Simulation summary

tetragonal AgCd₂GaS₄ (I4̄2m), point defect Si_{Ga}
functional: HSE06
transition level above valence band (+1/0): 2.07 eV
transition level below conduction band (+1/0): 0.03 eV

cubic Y₂O₃, Oᵢ–Si_{Y} center
functional: PBE0
transition level above valence band (+1/-1): 2.18 eV
transition level above valence band (-1/-3): 5.66 eV

Li2GeF6 (P42/mnm), interstitial Ge
functional: r2SCAN with HSE06 band edges
remark: further charges may be stable
transition level above valence band (+4/+2): 2.67 eV
transition level below conduction band (+4/+2): 6.14 eV
transition level above valence band (+2/0): 5.72 eV
transition level below conduction band (+2/0): 3.09 eV

zinc-blende GaAs, point defect Au_{Ga}
functional: DD-RSH-CAM
remark: further charges may be stable
transition level above valence band (0/-1): 0.54 eV
transition level below conduction band (0/-1): 0.99 eV
transition level above valence band (-1/-2): 0.97 eV
transition level below conduction band (-1/-2): 0.56 eV
measured: GaAs (F-43m): defect level above the valence band = 0.4 eV (for Au, acceptor, Hall effect), defect level above the valence band = 0.397 eV (for Au, acceptor, substitutional, DLTS)